Within r2SCAN+rVV10, NpPa3Cs4S12 (space group Im-3m) is found to have a CBM effective mass of 6.50 m_0.